First-principles data

Calculations on V6PdPtSi4 [Pm] with r2SCAN yield a crystallographic density Dx of 7.444 g cm⁻³, a mean NN distance of 2.465 Å, a lattice constant a of 5.248 Å, a lattice constant b of 4.039 Å, a cell parameter along the c axis of 7.599 Å and a conventional unit-cell parameter β of 94.85 °. Calculations on Li6Nb4Mn5H30 [Imm2] with r2SCAN yield a crystallographic density Dx of 4.00 g cm⁻³, a signed distance to the hull of all other phases (positive above) of 19 meV atom⁻¹, a cohesive energy of 2.91 eV/atom and a total density of states (TDOS) at EF of 0.12 per eV per atom. As measured, AuSb2 (Pa-3) has a density of 9.89 g/cm³ (pyrite type, X-ray density). With r2SCAN+rVV10, we obtain for AuSb2 (gold diantimonide) [Pa-3] a crystallographic density Dx of 9.73 g cm⁻³, a signed distance to the hull of all other phases (positive above) of -48 meV atom⁻¹, a cohesive energy of 3.19 eV/atom and a total density of states (TDOS) at EF of 0.40 per eV per atom. Calculations on HgCu2GeSeS3 [Cm] with r2SCAN yield a crystallographic density Dx of 5.78 g cm⁻³, a signed distance to the hull of all other phases (positive above) of 24 meV atom⁻¹ and a cohesive energy of 3.30 eV/atom. With r2SCAN+U, we obtain for Cu5La5O13 [P4/m] a crystallographic density Dx of 7.21 g cm⁻³. With r2SCAN, we obtain for Fe2MnCr4 [I4/mmm] a crystallographic density Dx of 6.90 g cm⁻³, a signed distance to the hull of all other phases (positive above) of 255 meV atom⁻¹, a cohesive energy of 3.53 eV/atom and a total density of states (TDOS) at EF of 0.59 per eV per atom. With r2SCAN+U, we obtain for NbV2O6 [Pc] a crystallographic density Dx of 5.02 g cm⁻³. Calculations on Ti2Fe2Rh2ZnAl [P-4m2] with PBEsol yield a crystallographic density Dx of 8.188 g cm⁻³, a mean NN distance of 2.547 Å, a lattice constant a of 4.169 Å, a cell parameter along the c axis of 5.899 Å and an average Zn-site bond length (8 nearest neighbors) of 2.562 Å. With r2SCAN, we obtain for Be2InSbN4 [Pmn21] a crystallographic density Dx of 5.83 g cm⁻³, a signed distance to the hull of all other phases (positive above) of 189 meV atom⁻¹ and a cohesive energy of 4.35 eV/atom. With r2SCAN, we obtain for AlGa12In3 [P4/mmm] a crystallographic density Dx of 6.36 g cm⁻³. Calculations on melt-quenched amorphous HfYAlOxNy (Hf:Y:Al = 54:30:16, O:N = 60:40) with r2SCAN+rVV10 (remark: a learned potential made the glass) yield a dens. of 7.634 g cm⁻³, an elastic modulus of 144.759 GPa, an average cation CN of 5.675, a bond length (mean) of 2.167 Å and a formation energy per atom of -2.852 eV/atom. Calculations on Rh3Nb2Mn [P4/mmm] with r2SCAN (remark: not the ground state) yield a crystallographic density Dx of 10.02 g cm⁻³, a mean NN distance of 2.704 Å, a lattice constant a of 2.909 Å, a cell parameter along the c axis of 10.76 Å and an average Mn-site bond length (12 nearest neighbors) of 2.735 Å.